Simulation summary

1. wurtzite ZnTe (No. 186): Stillinger-Weber (force field) unit cell volume 113.5 Å³, number of formula units Z 2, volume per atom 28.39 Å³
2. In3Al4P4As3 (R3m): PET-MAD-S 1.6 (machine-learned potential) unit cell volume (hexagonal axes, 42 atoms) 996.4 Å³, volume per atom 23.72 Å³
3. Ba3TaAs4 (Pnma): r2SCAN+rVV10 unit cell volume (Z = 4) 998.4 Å³, volume per atom 31.20 Å³
4. Sr3MgIr8 (No. 160): r2SCAN unit cell volume (hexagonal axes, 36 atoms) 661.7 Å³
5. MoFe8 (No. 139): r2SCAN (remark: doubtful) unit cell volume 215.9 Å³, number of formula units Z 2
6. C9H14ClNO4S2 (P-1): r2SCAN+rVV10 unit cell volume 592.1 Å³, number of formula units Z 2
7. HfOS (No. 198): r2SCAN+rVV10 unit cell volume (Z = 4) 181.7 Å³
8. Na2ClF (P4/mmm): PBEsol unit cell volume (4 atoms) 71.78 Å³
9. RbCoPu2S4 (No. 63): r2SCAN unit cell volume 782.4 Å³, number of atoms in the cell 32, volume per atom 24.45 Å³
10. Cd2GeTe4 (No. 121): PET-MAD-S 1.6 (machine-learned potential) unit cell volume 495.4 Å³, number of formula units Z 2
11. C2HgN2Se2 (No. 12): LDA unit cell volume (Z = 2) 256.3 Å³
12. CdInSbTe (No. 31): r2SCAN+rVV10 unit cell volume 277.2 Å³, number of atoms in the cell 8